DFT results

compound & symmetry & method & remark & result \\
\hline
orthorhombic BiSc2N3 & Immm & MACE-MPA-0 (machine-learned potential) & - & unit-cell volume 161.9 Å³; number of formula units Z 2 \\
hexagonal SmPO4 & - & r2SCAN meta-GGA & - & unit-cell volume (18 atoms) 269.8 Å³ \\
tetragonal RbBaRuO4 & P4/nmm & r2SCAN meta-GGA & - & unit-cell volume 217.0 Å³; number of atoms in the cell 14 \\
triclinic Cd31Be8RuTe40 & P1 & r2SCAN+rVV10 & - & unit-cell volume 2524 Å³; number of formula units Z 1; volume per atom 31.55 Å³ \\
orthorhombic ScSnSbO6 & Cmmm & r2SCAN meta-GGA & - & unit-cell volume (36 atoms) 430.9 Å³ \\
orthorhombic AgPdF5 & Immm & r2SCAN meta-GGA & - & unit-cell volume 210.8 Å³; number of atoms in the cell 14 \\
tetragonal LuZr3 & P4/mmm & r2SCAN+SOC & - & unit-cell volume 98.42 Å³; number of formula units Z 1; volume per atom 24.61 Å³ \\
Na2SrV2O7 & R32 & r2SCAN meta-GGA & - & unit-cell volume (hexagonal axes, Z = 3) 662.8 Å³ \\
monoclinic NaSbTe2 & C2/m & r2SCAN meta-GGA & - & unit-cell volume (Z = 2) 254.3 Å³; volume per atom 31.78 Å³ \\
Hg3S2Se & P3m1 & Stillinger-Weber (force field) & - & unit-cell volume 312.9 Å³; number of formula units Z 2; volume per atom 26.07 Å³ \\
rhombohedral GeOs4Te7 & R3 & r2SCAN meta-GGA & - & unit-cell volume (hexagonal axes) 786.6 Å³; number of atoms in the cell 36; volume per atom 21.85 Å³ \\
Ta5RuB4 & P4/m & DFT (PBE) & - & unit-cell volume 123.0 Å³; number of atoms in the cell 10 \\
orthorhombic Ti2SiGeO8 & Immm & r2SCAN meta-GGA & - & unit-cell volume 227.6 Å³; number of formula units Z 2 \\
rhombohedral Ga8PAs6Sb & R3m & DFT (PBEsol) & - & unit-cell volume (hexagonal axes) 1106 Å³; number of atoms in the cell 48; volume per atom 23.05 Å³ \\
BaCaSn2O6 & P4/mmm & DFT (PBE) & - & unit-cell volume 140.5 Å³; number of formula units Z 1 \\
Ba3Au2Bi2 & R3m & r2SCAN+rVV10 & - & unit-cell volume (hexagonal axes, Z = 3) 777.0 Å³; volume per atom 37.00 Å³ \\
monoclinic InGaN2 & C2/m & PET-OMat-S (machine-learned potential) & - & unit-cell volume (8 atoms) 91.33 Å³; volume per atom 11.42 Å³ \\
tetragonal V8Ru3Pd & P4/mmm & DFT (PBEsol) & - & unit-cell volume (12 atoms) 157.6 Å³; volume per atom 13.14 Å³ \\
trigonal Ti3Sn2S5Se5 & P3m1 & HSE06+D3(BJ) & - & unit-cell volume (15 atoms) 312.6 Å³ \\
tetragonal TaNi15Sb4 & P4/mmm & r2SCAN meta-GGA & - & unit-cell volume (Z = 1) 249.8 Å³ \\
NbNi2 & C2/m & DFT (PBEsol) & - & unit-cell volume 75.77 Å³; number of formula units Z 2 \\
PdNiAuIn2 & P3m1 & PET-OMat-S (machine-learned potential) & - & unit-cell volume (5 atoms) 93.05 Å³ \\
trigonal CoPdCu2In & P3m1 & mBEEF & not the ground state & unit-cell volume 76.26 Å³; number of atoms in the cell 5 \\
hexagonal SiGe & P63/mmc & r2SCAN meta-GGA & - & unit-cell volume (4 atoms) 71.46 Å³ \\